DFT results

r2SCAN+rVV10 gives AgBiSbS4 (Imma, no. 74) a mean imaginary part of the interband dielectric function from 800 to 2500 nm of 2.4.
r²SCAN predicts that Ag7Zn2Al2 (Imm2, no. 44) has a mean imaginary part of the interband dielectric function from 800 to 2500 nm of 36.
r²SCAN predicts that Ba2Pd6GaGe (C2/m, no. 12) has a mean imaginary part of the interband dielectric function from 800 to 2500 nm of 23.
r²SCAN predicts that Ir2Pt (P-3m1, no. 164) has a mean imaginary part of the interband dielectric function from 800 to 2500 nm of 87.
r²SCAN gives SmRh6Ge4 (P-6m2, no. 187) a mean imaginary part of the interband dielectric function from 800 to 2500 nm of 35.